Compound	Space group	System	Functional	Remark	Result
Tl₃ClBr₂	#164	-	LDA	-	average volume per atom 32.4 Å³ per atom
KLiYF5	P21/c	-	r2SCAN	-	optical dielectric constant 2.14; ionic part of the relative permittivity 4.50; refractive index n 1.46; birefringence 0.014; normal-incidence reflectance below the band gap 0.035; electronic polarizability 7.11 Å³ per formula unit
lanthanum iridium palladium arsenide LaIrPdAs₂	#129	strontium-on-lanthanum substitution, 1 in 8	r2SCAN	-	cell parameter a 4.429 Å; c 9.823 Å; average distance from the dopant site to its 18 nearest neighbors 3.385 Å; relative change in volume per atom 0.127 %
intermetallic Cs₂LiBi	#63	-	r²SCAN shifted to the HSE06 gap + spin-orbit coupling	-	refractive index n along [100] at λ = 589 nm 3.02; nb(589 nm) 3.70; index of refraction for c-polarized light (589 nm) 3.13
Ag₂CuAsS₄	#82	-	r2SCAN	-	elastic stiffness constant C16 -1.7 GPa
SrGeTeO₆ (112̄0) surface	#149	10.2 Å film	r2SCAN	-	specific surface energy 1.27 J m-2
strontium tin oxide Sr₉Sn₃O₂	#164	(011̄2) surface plane, top layer half a layer of Sr, then Sr₃Sn₃O₂, from the bulk band edges	r2SCAN	-	surface electron affinity (EA) 1.80 eV
GaSI	#29	-	r²SCAN+rVV10	-	average volume per atom 30.3 Å³ per atom
gold antimonide Au₃Sb₂	#164	121Sb Mössbauer spectrum	r2SCAN	-	Sb IS vs. InSb -2.08 mm/s; Sb quadrupole coupling constant 1.02 mm/s; electric field gradient Vzz at Sb -2.33 ×10²¹ V/m²; quadrupole asymmetry parameter for antimony 0.00
intermetallic Co₂Pt (112̄) surface	#12	top layer Co₂Pt, then Co₂Pt	r2SCAN	-	atom-projected moment m of the Pt atoms closest to the surface 0.35 Bohr magnetons; atom-projected moment m of the Co atoms closest to the surface 2.14 Bohr magnetons
cesium potassium cadmium bromide CsKCdBr₄	#11	-	r²SCAN+rVV10 shifted to the HSE06 gap	-	energy at which direct absorption first reaches 1 per micrometre 4.51 eV; calculated offset of the absorption onset above the band gap 0.07 eV; energy at which direct absorption first reaches 10 per micrometre 5.19 eV; direct-transition absorption coefficient α(589 nm) 0.00 per μm; η_max of an ideal 0.5 μm thick solar cell (direct transitions only) 0.0 %
BaAl(BO3)F2	P-62c	interstitial H, in the growth that favours it most	r²SCAN with HSE06 band edges	-	E_form (EF at midgap) 1.93 eV
intermetallic Ti₂IrPdGa₂	#187	-	r2SCAN	-	bulk modulus B 153 GPa
Ag5CuCl8	I-4	-	r²SCAN+U+rVV10	-	number of 4d electrons per silver atom in filled states 9.8; centre of gravity of the occupied Ag 4d states with respect to the Fermi energy -2.41 eV; number of 3d electrons per copper atom in filled states 9.4; centre of gravity of the occupied Cu 3d states with respect to the Fermi energy -4.12 eV; number of 3p electrons per chlorine atom in filled states 5.5; centre of gravity of the occupied Cl 3p states with respect to the Fermi energy -3.17 eV
intermetallic V₂Ag₃	#139	-	PBEsol	-	E_f 0.35 eV per atom
intermetallic Sc₃NiRu₂Ga₃	#189	-	r2SCAN	-	ωp 3.96 eV; rms electron group velocity at EF 3.71 ×10⁵ m/s; resistivity–mean free path product (ρλ) 13.3 ×10⁻¹⁶ Ω m²; plasma frequency along the direction where it is lowest 3.18 eV; plasma frequency along the direction where it is highest 5.17 eV; ρ × λ (best axis) 8.10 ×10⁻¹⁶ Ω m²
cubic TiN(100)/cubic LaP(100)	-	-	r²SCAN+rVV10 with HSE06 band edges	this method failed a lab check: a barrier's change between two metals on one substrate	n-type Schottky barrier -0.429 eV; p-type Schottky barrier 0.503 eV
Sr2SnSe3	P-3m1	(0001) surface	r2SCAN	-	specific surface energy 0.21 J m-2
Ca2Zn3Ge	Fmmm	-	r2SCAN	-	electric field gradient Vzz at Ge 3.80 ×10²¹ V/m²; quadrupole asymmetry parameter for germanium 0.08; magnitude of e²qQ/h at the Ge site 18.0 MHz; highest NQR transition frequency for Ge 3.00 MHz
C₁₅H₁₃NO₄	#2	-	r2SCAN	-	r2SCAN-calculated gap in the absence of spin-orbit effects 2.81 eV
C₁₂H₄Cl₄S₄	#14	-	LDA	doubtful	average electron effective mass 8.92 m_e
EuCN₂	#62	-	r2SCAN	-	saturation magnetization 1.27 T
strontium platinum silicide SrPtSi	#198	-	HSE06	-	calculated E_gap 0.00 eV
InMo6S8	R-3	-	r2SCAN	-	absorptive part of the interband relative permittivity at 3 eV 14; absorptive part of the interband relative permittivity at 5 eV 10
CsSnSbF6	P3	-	r2SCAN	-	Sb–F nearest-neighbor distance 1.97 Å; Sn–F nearest-neighbor distance 2.08 Å; Cs–F nearest-neighbor distance 2.99 Å
intermetallic TiMnCo	#74	-	r²SCAN + spin-orbit coupling	-	spin magnetization μ₀M 0.88 T
TlH₄Cl	#12	-	r²SCAN+rVV10	-	average volume of thallium atoms by Bader partitioning 32.1 Å³; average volume of hydrogen atoms by Bader partitioning 8.7 Å³; average volume of chlorine atoms by Bader partitioning 32.5 Å³
ZnSc5S8	F-43m	-	r2SCAN	-	D(EF) 0.30 per eV per atom
calcium manganese oxide Ca₂MnO₄	#139	(101) surface plane, top layer half a layer of O, then Ca	r²SCAN+U	-	E − E_VBM of occupied surface states 0.48 eV; average surface stress (fxx + fyy)/2 (positive in tension) -0.2 N/m
Y3InO6	Cmc21	-	r2SCAN	-	powder SHG coefficient 0.79 pm/V; maximum SHG coefficient d for parallel pump and harmonic polarizations 1.34 pm/V; Miller's ratio 0.026 pm/V
Sn4GeS5	I4	-	HSE06	-	calculated E_gap 0.70 eV
intermetallic Sc₅In	#65	-	r2SCAN	-	D(EF) 0.56 per eV per atom